DFT results

Calculations on SiO2 (Cc) with r²SCAN yield a C46 of 8.0 GPa.
Calculations on Ca2Ir2Ge2B (C2/m, #12) with r²SCAN yield a C44 of 34.1 GPa, a C55 of 57.5 GPa, a C66 of 57.3 GPa, a C15 of -15.3 GPa, a C25 of 9.2 GPa and a C35 of 21.8 GPa.
With r²SCAN, we obtain for GaSbO3 (Cc, #9) a C11 of 165 GPa, a C12 of 64.9 GPa, a C13 of 9.3 GPa, a C22 of 131 GPa, a C23 of -8.0 GPa and a C33 of 49.7 GPa.
With r²SCAN, we obtain for Cs(H3PO4)(H2PO4) (P21/c) a C11 of 19.4 GPa, a C12 of 9.8 GPa, a C13 of 9.9 GPa, a C22 of 39.6 GPa, a C23 of 7.7 GPa and a C33 of 65.7 GPa.
With r²SCAN, we obtain for Fe3Co (Immm, #71) a C11 of 298 GPa, a C12 of 147 GPa, a C13 of 143 GPa, a C22 of 369 GPa, a C23 of 90.7 GPa and a C33 of 310 GPa.
Calculations on Ba2AuGa3Sn4 (P-4m2, #115) with r²SCAN yield a C11 of 65.7 GPa, a C12 of 52.2 GPa, a C13 of 33.5 GPa, a C33 of 81.9 GPa, a C44 of 29.7 GPa and a C66 of 18.1 GPa.
Calculations on ferrous dithionate (FeS2O6) (P-1, #2) with r²SCAN+U yield a C11 of 109 GPa, a C12 of 17.3 GPa, a C13 of 22.4 GPa, a C22 of 79.8 GPa, a C23 of 8.8 GPa and a C33 of 53.7 GPa.
Calculations on YPd2In5 (Immm) with r²SCAN yield a C44 of 25.8 GPa, a C55 of 21.9 GPa and a C66 of 29.2 GPa.
With r²SCAN+rVV10, we obtain for C12H24AgI3S6 (C2/m) a C11 of 32.7 GPa, a C12 of 7.3 GPa, a C13 of 5.1 GPa, a C22 of 16.5 GPa, a C23 of 7.9 GPa and a C33 of 21.9 GPa.
Calculations on Ni3Ge2 (Pmma, #51) with r²SCAN yield a C44 of 93.1 GPa, a C55 of 62.7 GPa and a C66 of 89.0 GPa.
Calculations on Ni2RuIr (I-4m2) with r²SCAN yield a C11 of 411 GPa, a C12 of 250 GPa, a C13 of 222 GPa, a C33 of 473 GPa, a C44 of 191 GPa and a C66 of 215 GPa.
With r²SCAN+rVV10, we obtain for La7GeP5 (Cmcm, #63) a C11 of 122 GPa, a C12 of 52.0 GPa, a C13 of 35.4 GPa, a C22 of 106 GPa, a C23 of 47.7 GPa and a C33 of 103 GPa.